Computed values

## tetragonal Ag1 La2 Ni4 Si3 (P-4m2)
r2SCAN results
density of states at the Fermi level: 0.67 per eV per atom

## monoclinic Ir1 Rh1 Sb6 (C2/m)
r2SCAN+rVV10 results
density of states at the Fermi level: 0.001 per eV per atom

## monoclinic Al3 Ho2 Si2 (C2/m)
r2SCAN results
density of states at the Fermi level: 0.27 per eV per atom

## Rh2CuGa (Fm-3m)
r2SCAN results
density of states at the Fermi level: 0.80 per eV per atom

## hexagonal Ca1 In3 La5 (P-62m)
r2SCAN results
density of states at the Fermi level: 0.36 per eV per atom

## rhombohedral Fe2 Ni15 Y2 (R-3m)
r2SCAN results
density of states at the Fermi level: 0.91 per eV per atom

## orthorhombic C1 N2 Ti4 (Cmcm)
r2SCAN results
density of states at the Fermi level: 0.27 per eV per atom

## monoclinic Ba5 Ga2 Zn5 (C2/m)
r2SCAN results
density of states at the Fermi level: 0.66 per eV per atom